r2SCAN run on AuMg₂Y in F4̄3m finished: abs. cross section per particle volume (small sphere in water, 400–700 nm) = 16 μm²/μm³, abs. cross section per particle volume (small sphere in water, 700–1350 nm) = 5.4 μm²/μm³